Simulation summary

With DFT (r2SCAN), we obtain for Th2Co7 [R-3m] a mean Bader basin volume (Th) of 20.5 Å³ and a mean Bader basin volume (Co) of 13.3 Å³.
With DFT (r2SCAN), we obtain for AlFeCa2AsO3 [P4/nmm, No. 129] a mean Bader basin volume (Ca) of 11.8 Å³, a mean Bader basin volume (Fe) of 12.4 Å³, a mean Bader basin volume (Al) of 3.4 Å³, a mean Bader basin volume (As) of 25.4 Å³ and a mean Bader basin volume (O) of 14.0 Å³.
With DFT (r2SCAN), we obtain for Ag7Zn5 [C2/m] a mean Bader basin volume (Ag) of 17.5 Å³ and a mean Bader basin volume (Zn) of 13.6 Å³.
With DFT (r2SCAN), we obtain for IrZr [P21/m, No. 11] a mean Bader basin volume (Zr) of 12.9 Å³ and a mean Bader basin volume (Ir) of 23.3 Å³.
With DFT (r2SCAN), we obtain for Sc2TiNi2 [P4/mbm] a mean Bader basin volume (Sc) of 11.9 Å³, a mean Bader basin volume (Ti) of 16.1 Å³ and a mean Bader basin volume (Ni) of 21.8 Å³.
With DFT (r2SCAN), we obtain for Zn2V8C3N3 [P-3m1, No. 164] a mean Bader basin volume (V) of 8.7 Å³, a mean Bader basin volume (Zn) of 17.3 Å³, a mean Bader basin volume (C) of 10.5 Å³ and a mean Bader basin volume (N) of 10.0 Å³.
With DFT (r2SCAN), we obtain for TiNiIrAl [F-43m] a mean Bader basin volume (Ti) of 8.9 Å³, a mean Bader basin volume (Ni) of 14.0 Å³, a mean Bader basin volume (Ir) of 25.6 Å³ and a mean Bader basin volume (Al) of 5.6 Å³.
Calculations on GaZn2SrSi [Imm2, No. 44] with DFT (r2SCAN) yield a mean Bader basin volume (Sr) of 18.4 Å³, a mean Bader basin volume (Zn) of 18.0 Å³, a mean Bader basin volume (Ga) of 19.4 Å³ and a mean Bader basin volume (Si) of 23.7 Å³.
Calculations on Ac2SrSe4 [I-42d, No. 122] with r2SCAN+rVV10 yield a mean Bader basin volume (Sr) of 19.0 Å³, a mean Bader basin volume (Ac) of 24.8 Å³ and a mean Bader basin volume (Se) of 33.7 Å³.
With r2SCAN+rVV10, we obtain for C16H13ClO2S [P-1] a mean Bader basin volume (C) of 10.2 Å³, a mean Bader basin volume (H) of 6.2 Å³, a mean Bader basin volume (O) of 16.1 Å³, a mean Bader basin volume (S) of 16.1 Å³ and a mean Bader basin volume (Cl) of 28.4 Å³.
Calculations on Zn2Ti4CN [P-3m1, No. 164] with DFT (r2SCAN) yield a mean Bader basin volume (Ti) of 10.1 Å³, a mean Bader basin volume (Zn) of 21.1 Å³, a mean Bader basin volume (C) of 12.8 Å³ and a mean Bader basin volume (N) of 11.4 Å³.
With r2SCAN+rVV10, we obtain for Ba2LaS3 [P-3m1] a mean Bader basin volume (Ba) of 27.3 Å³, a mean Bader basin volume (La) of 23.3 Å³ and a mean Bader basin volume (S) of 33.2 Å³.